Within r2SCAN meta-GGA, Ti2AgAu (Pmma) is found to have an interband part of Im ε(ω) at a photon energy of 3 eV of 17 and an interband part of Im ε(ω) at a photon energy of 5 eV of 12. Within r2SCAN meta-GGA, Y2FeRhGa4 (Amm2) is found to have an average volume of yttrium atoms by Bader partitioning of 15.3 Å^3, an average volume of iron atoms by Bader partitioning of 16.6 Å^3, an average volume of rhodium atoms by Bader partitioning of 21.6 Å^3 and an average volume of gallium atoms by Bader partitioning of 18.7 Å^3. Within r2SCAN meta-GGA, orthorhombic Ir₂PdV (Amm2) is found to have an average volume of vanadium atoms by Bader partitioning of 8.8 Å^3, an average volume of iridium atoms by Bader partitioning of 16.3 Å^3 and an average volume of palladium atoms by Bader partitioning of 14.3 Å^3. orthorhombic ordered Hf₁.₅Ti₁.₅Al (Pmmm) was studied in r2SCAN meta-GGA (remark: metallic, and in good metals electrons carry most of the heat), where its K/μ equals 1.64, its longitudinal speed of sound equals 4.78 km s⁻¹, its S-wave velocity VS equals 2.77 km s⁻¹, its average sound speed v_avg equals 3.08 km s⁻¹, its θD equals 347 K and its minimum lattice thermal conductivity κ_min equals 0.82 W m⁻¹ K⁻¹.